r²SCAN gives Fe6ScSn6 in P6/mmm a maximum local spin magnetic moment μ_spin within a sphere of 2.70 μB and an energy change from the most favourable altermagnetic order to the most favourable competing order of -302 meV per magnetic atom.
r²SCAN gives Cr2Pt3Rh3 in Pmmm a maximum local spin magnetic moment μ_spin within a sphere of 3.01 μB.
r2SCAN+U predicts that Cs2PuTa3O12 in R-3m has a maximum local spin magnetic moment μ_spin within a sphere of 1.26 μB.
r2SCAN+U predicts that GaMn2O7Sr2Y in Ima2 has a maximum local spin magnetic moment μ_spin within a sphere of 4.01 μB and an energy change from the most favourable altermagnetic order to the most favourable competing order of -1.0 meV per magnetic atom.
r²SCAN gives FeIrRh2 in Cmmm a maximum local spin magnetic moment μ_spin within a sphere of 3.33 μB.
r²SCAN predicts that Pt3Rh2 in I4/mmm has a maximum local spin magnetic moment μ_spin within a sphere of 0.74 μB.
r2SCAN+U predicts that NpO5Sr2 in C2/c has a maximum local spin magnetic moment μ_spin within a sphere of 0.99 μB and an energy change from the most favourable altermagnetic order to the most favourable competing order of -0.3 meV per magnetic atom.
r²SCAN gives LaSc3 in P-6m2 a maximum local spin magnetic moment μ_spin within a sphere of 0.36 μB.